## Sr<sub>2</sub>Ag<sub>6</sub>Al<sub>3</sub>Ga in #187
SCAN+rVV10 results
unit-cell volume: 241.4 Å³
number of formula units Z: 1

## MgHg<sub>2</sub>ZnO<sub>4</sub> in #25
rev-vdW-DF2 results
volume of the conventional unit cell: 106.8 Å³
number of formula units Z: 1
volume per atom: 13.35 Å³

## BaSr<sub>3</sub>Zr<sub>4</sub>O<sub>12</sub> in #229
rigid-ion Morse (force field) results
volume of the conventional unit cell: 579.3 Å³
number of formula units Z: 2
volume per atom: 14.48 Å³

## Sb<sub>4</sub>As<sub>2</sub>Se<sub>3</sub> in #12
r²SCAN+rVV10 results
volume of the unit cell: 498.1 Å³
number of formula units Z: 2

## Fe<sub>7</sub>Pd in #65
PET-OMat-S (machine-learned potential) results
cell volume V (Z = 2): 195.3 Å³

## PmP<sub>2</sub>O<sub>6</sub>Br in #12
r²SCAN+rVV10 results
unit cell volume: 615.6 Å³
number of formula units Z: 4

## PtMo17S36 in Amm2
HSE06+D3 results
volume of the conventional unit cell (Z = 2): 1806 Å³
volume per atom: 16.72 Å³

## HfSn<sub>2</sub>GeO<sub>8</sub> in #12
DFT-PBEsol results
unit cell volume: 276.5 Å³
number of atoms in the cell: 24